Calculated properties

## TiWSi in Pnma
DFT-r2SCAN results
E_f: -0.57 eV per atom

## Tl3CuTe2Se6 in C2/m
r²SCAN+rVV10 results
E_f: -0.18 eV per atom

## Ag2CdSiSTe3 in Cm
r²SCAN+D4 results
remark: doubtful: it includes the strain energy of another functional's geometry
E_f: -0.28 eV per atom

## KCaAs in P4/nmm
DFT-r2SCAN results
E_f: -1.04 eV per atom

## Cu3Cr2O8 in P-1
r²SCAN+U results
E_f: -1.32 eV per atom

## LaMg2P2 in P-3m1
DFT-r2SCAN results
E_f: -1.16 eV per atom

## La3Pt2Ge3 in Cmcm
DFT-r2SCAN results
E_f: -1.15 eV per atom

## V4O5F7 in P1
r²SCAN+U results
E_f: -2.77 eV per atom

## Nb3Rh3Pt2 in Pmmm
DFT-r2SCAN results
E_f: -0.61 eV per atom

## Hg2CdS3 in Cmc21
r²SCAN+rVV10 results
E_f: -0.39 eV per atom

## L12 Zr3Al
HSE06+D3 results
E_f: -0.31 eV per atom

## LaNiSb in P63/mmc
DFT-r2SCAN results
E_f: -0.97 eV per atom

## Ga5NP2As2 in R3m
PET-OMAD-S (machine-learned potential) results
E_f: -0.23 eV per atom

## RbSnS2F in P21/m
DFT-r2SCAN results
E_f: -1.53 eV per atom

## Cs2LiNpBr6 in Fm-3m
r²SCAN+U results
E_f: -2.00 eV per atom

## MnGa2Se3S in P1
DFT-r2SCAN results
E_f: -0.82 eV per atom